DFT results

Calculations on tetragonal Ti2FeAuCo2Al2 (space group #115) with PBEsol+DMFT (remark: not the ground state) yield an electronic specific-heat coefficient γ of 24.224 mJ/(mol K²).
Calculations on tetragonal BaAcMnO4 (space group #107) with r2SCAN+U yield a hull distance of 12 meV atom⁻¹, a density of states at the Fermi level of 0.13 per eV per atom, an unenhanced Sommerfeld coefficient γ of 2.10 mJ/(mol K²), a volumetric mass density of 7.68 g/cm^3 and a formation energy E_f calculated with spin–orbit coupling (SOC) of -2.968 eV per atom.
With DFT (r2SCAN), we obtain for tetragonal Hf2Pd2Al (space group #127) a hull distance of 64 meV atom⁻¹, an E_coh per atom of 5.57 eV per atom, a density of states at the Fermi level of 0.52 per eV per atom, an unenhanced Sommerfeld coefficient γ of 6.10 mJ/(mol K²), a volumetric mass density of 10.92 g/cm^3 and a formation energy E_f calculated with spin–orbit coupling (SOC) of -0.670 eV per atom.
Calculations on the (110) surface of CaRhN (space group P4/mmm) (5.0 Å film) with PBEsol+DMFT yield an electronic specific-heat coefficient γ of 4.134 mJ/(mol K²).
Calculations on the (10-10) hexagonal Y3NiIn5 surface (space group #189) (6.4 Å thick) with PBEsol+DMFT yield an electronic specific-heat coefficient γ of 25.497 mJ/(mol K²).
Calculations on LiCeCuCl6 (space group P-1) with DFT (r2SCAN) yield a hull distance of 77 meV atom⁻¹, an E_coh per atom of 3.75 eV per atom, a density of states at the Fermi level of 0.92 per eV per atom, an unenhanced Sommerfeld coefficient γ of 19.53 mJ/(mol K²) and a volumetric mass density of 3.20 g/cm^3.
Calculations on tetragonal W2Mn5SiB2 (space group #127) with DFT (r2SCAN) yield a hull distance of 148 meV atom⁻¹, an E_coh per atom of 5.09 eV per atom, a density of states at the Fermi level of 0.50 per eV per atom, an unenhanced Sommerfeld coefficient γ of 11.8 mJ/(mol K²), a volumetric mass density of 10.83 g/cm^3 and a formation energy E_f calculated with spin–orbit coupling (SOC) of -0.176 eV per atom.
With DFT (r2SCAN), we obtain for tetragonal NiRh4Pt4 (space group #139) a hull distance of 23 meV atom⁻¹, an E_coh per atom of 5.50 eV per atom, a density of states at the Fermi level of 1.12 per eV per atom, an unenhanced Sommerfeld coefficient γ of 23.85 mJ/(mol K²), a volumetric mass density of 16.21 g/cm^3 and a formation energy E_f calculated with spin–orbit coupling (SOC) of -0.034 eV per atom.
With r2SCAN+rVV10, we obtain for a-Te-Ge-Sb (40 at.% Ge and 14 at.% Sb, balance Te) (remark: a learned potential made the glass) a vibrational entropy at 300 K of 5.51 k_B per atom and a zero-point vibrational energy of 20.8 meV atom⁻¹.
In the lab, LiB3O5 (Pna21) shows a heat capacity of 126.5 J/(mol K) (single crystal, 298 K). With DFT (r2SCAN), we obtain for LBO (LBO) (LiB3O5) (space group #33) a molar heat capacity at constant volume at 50 K of 9.9 J/(mol K), a molar heat capacity at constant volume at 100 K of 34.2 J/(mol K), a molar heat capacity at constant volume at 200 K of 80.1 J/(mol K), a molar heat capacity at constant volume at 298 K of 115.2 J/(mol K), a molar heat capacity at constant volume at 600 K of 176.4 J/(mol K) and a molar heat capacity at constant volume at 1000 K of 203.4 J/(mol K).
Calculations on TaAs2 (space group P-1) with PET-OMAD-S (machine-learned potential) yield a direction-averaged CLTE at room temperature of 6.878 ppm/K, a Gruneisen gamma at room temperature of 1.248, a C_P(T = 300 K) of 70.83 J/(mol K) and an entropy at 298.15 K of 94.11 J/(mol K).
With PET-MAD, harmonic, at constant volume, on a structure that the potential relaxed and DFT didn't, we obtain for triclinic ZrSeF2 (space group #2) a MLIP harmonic C_V(298 K) of 87.2 J/(mol K).